First-principles data

Task: estimate the HSE06 hybrid DFT result for the (100) surface of LaMoO4 [Cmcm] (ending in LaMoO4 over LaMoO4, from the bulk band edges).
Answer: surface EA 3.05 eV

Q: What does HSE06 hybrid DFT give for the (001) surface of Ba3AlAs3 [Cmce] (ending in Ba over 2 Ba, from the bulk band edges)?
A: The surface EA is 1.90 eV.